First-principles data

compound  symmetry  system  theory  remark  result
Ag4Al3  Immm  +1% biaxial strain in the (001) plane  PET-MAD-S 1.6 (machine-learned potential)  -  frequency of the lowest Γ-point optical mode (negative values denote imaginary frequencies) 42.39 cm-1
brannerite-type ZnV2O6  C2/m  Al on Zn's site  HSE06 hybrid DFT  further charges may be stable  E(1+/0) - E_VBM 2.52 eV; E_CBM - E(1+/0) 1.47 eV
Nb-Au compound Nb₄Au  #69  -  r2SCAN meta-GGA  -  near-Fermi-level density of states (DOS, window half-width ≈ 0.2 eV) 0.880 states/eV per atom
normal spinel Mg2TiO4  Fd-3m  O vacancy, in the growth that favours it most  r²SCAN with HSE06 band edges  -  formation energy with the Fermi level at midgap 1.17 eV
LaScN2  Cmmm  -  PET-OMAD-S (machine-learned potential)  -  enthalpy of formation -1.37 eV atom⁻¹
TlHCO₂  #52  hydrogen vacancy (VH)  r²SCAN with HSE06 band edges  -  unpaired-electron count n_unp at a net charge of +1 0.00; unpaired-electron count n_unp at a net charge of 0 1; unpaired-electron count n_unp at a net charge of -1 0.00
Cu2ZnSnS4  I-4  V on Sn's site, in the growth that favours it most  r²SCAN with HSE06 band edges  -  formation energy at the VBM for charge state +1 0.64 eV; formation energy at the VBM for charge state 0 1.09 eV; formation energy at the VBM for charge state -1 1.90 eV
Sr₂FePtO₆ (strontium iron platinum oxide)  #14  at a temperature of 600 K  r²SCAN+U  -  wavenumber below which vibrational modes carry 50% of the heat current 60 cm-1; wavenumber below which vibrational modes carry 90% of the heat current 216 cm-1
Ti₂NAs  #160  -  HSE12  -  volume 12.5 Å3/atom
Nb-W compound Nb₂W₅  #166  -  GGA-PBEsol  -  volume 16.1 Å3/atom
Fe-Co-Ni compound FeCo₄Ni  #156  (112̄0) facet, t_film = 6.1 Å  HSE12  doubtful: the run may have ended in a false, metastable or unconverged electronic or spin state  workfunction 3.86 eV
LaSi2TaO8  I-4  -  r2SCAN meta-GGA  doubtful: two programs disagree under PBEsol  directionally averaged lattice thermal conductivity κL at 300 K 3.327 W m⁻¹ K⁻¹; basal-plane (⊥ c) lattice thermal conductivity at T = 300 K 3.914 W m⁻¹ K⁻¹; lattice contribution to the c-axis thermal conductivity at 300 K 2.154 W m⁻¹ K⁻¹; direction-averaged lattice contribution to the thermal conductivity at 300 K with every element isotopically pure 3.331 W m⁻¹ K⁻¹